First-principles data

At the PBEsol level, ZnGaSnSb3 (Imm2) shows a volume per atom of 30.3 Å^3/atom. According to r2SCAN, Ca2Cu3Si (R-3m) has a volume per atom of 17.0 Å^3/atom.